Computed values

Compound  Space group  Case  Functional  Result
(H₃O)Al(H₅O₂)F₅·2H₂O  #7  -  r2SCAN+rVV10  elastic constant C11 71.5 GPa; elastic constant C12 18.4 GPa; elastic constant C13 17.9 GPa; elastic constant C22 81.3 GPa; elastic constant C23 22.1 GPa; elastic constant C33 62.3 GPa
AgBiSnS₃  #11  -  HSE06 + SOC  undoped electrical conductivity over relaxation time at 600 K 6.6e-05 ×10¹⁸ per Ω m s; undoped electrical conductivity over relaxation time at 900 K 0.0063 ×10¹⁸ per Ω m s
Ru₂MnAl  #225  -  r²SCAN  Im ε_inter at ħω = 3 eV 23; Im ε_inter at ħω = 5 eV 7.4
W₄Re₃CN₂  #187  -  r²SCAN  ΔE_f -0.12 eV atom⁻¹
V3GaC2  P63/mmc  -  r²SCAN  shear modulus G 151 GPa; Young's modulus of elasticity 368 GPa; Poisson's coefficient ν 0.22; crystallographic density D_x 6.31 g cm⁻³; bulk modulus under hydrostatic loading 215 GPa; Ranganathan–Ostoja-Starzewski anisotropy index 0.06
K₂VW₃O₁₂  #12  -  HSE06  largest unsigned sphere-projected magnetic moment among vanadium sites 0.77 μ_B
rock-salt VC  Fm-3m  -  r²SCAN  N(E_F) 0.54 per eV per atom
zinc blende magnesium sulfide  -  phosphorus substituting for sulfur (PS)  r2SCAN, against HSE06's band edges  donor level below the CBM 3.44 eV; acceptor level position above E_v 2.12 eV; trap depth of the deepest defect level, relative to the nearest band edge 2.12 eV; defect emission peak energy 1.75 eV; classical capture barrier height in the configuration coordinate diagram 1.17 eV
bismuth tellurobromide  #11  -  PET-MAD-S 1.6+D3(BJ) (machine-learned potential)  volume per atom 35.6 Å^3/atom
(101̄1) CaZn₂N₂ surface  #164  terminated by Zn over N, from the bulk band edges  HSE06  surface ionization energy 3.76 eV
Pt3ZnB  R-3m  -  r²SCAN  Im ε_inter at ħω = 3 eV 14; Im ε_inter at ħω = 5 eV 6.7
film of hexagonal calcium monophosphide (101̄0) on orthorhombic cesium lead bromide (010)  -  -  r2SCAN+rVV10 with HSE06 band edges  valence band offset of CaP with respect to CsPbBr₃ 0.53 eV